First-principles data

formula; symmetry; functional; result
LuYO₃; #156; PBEsol; unit cell volume (Z = 1) 63.56 Å³
Fe₄BP; #26; r²SCAN; unit cell volume (Z = 2) 122.4 Å³
Ru2IrSi3; P4/mmm; rev-vdW-DF2; unit cell volume (Z = 1) 77.45 Å³
Ag3Sb; Cmcm; r²SCAN; "unit cell volume 319.4 Å³; number of atoms in the cell 16"
PtFe2Ni5; Cmmm; PBEsol; unit cell volume (Z = 2) 180.8 Å³
AgTaF₆; #166; r²SCAN; "unit cell volume (hexagonal axes) 334.1 Å³; number of atoms in the cell 24"
TlMoF₆; #12; r2SCAN+U; unit cell volume (16 atoms) 265.8 Å³
Mg₃P₂; #224; PBEsol; "unit cell volume 214.0 Å³; number of atoms in the cell 10; volume per atom 21.40 Å³"
KRuO₃; #148; r2SCANh; "unit cell volume (hexagonal axes) 432.9 Å³; number of formula units Z 6"
Fe10CoNi; P-1; r²SCAN; unit cell volume (12 atoms) 138.9 Å³
BaSn₅; #191; r²SCAN; unit cell volume (Z = 1) 182.5 Å³
MgAg2SiSe4; Pmn21; r²SCAN; unit cell volume (16 atoms) 401.5 Å³